Computed values

Sc8Ru2Sn in #44 / DFT-r2SCAN / imaginary part of the interband dielectric function at 3 eV: 16 / imaginary part of the interband dielectric function at 5 eV: 6.9
LaMgIn2 in Cmcm / DFT-r2SCAN / imaginary part of the interband dielectric function at 3 eV: 14 / imaginary part of the interband dielectric function at 5 eV: 5.6
YPt2AlSi in P4/nmm / DFT-r2SCAN / imaginary part of the interband dielectric function at 3 eV: 6.8 / imaginary part of the interband dielectric function at 5 eV: 8.6
TaW7 in #123 / DFT-r2SCAN / imaginary part of the interband dielectric function at 3 eV: 20 / imaginary part of the interband dielectric function at 5 eV: 19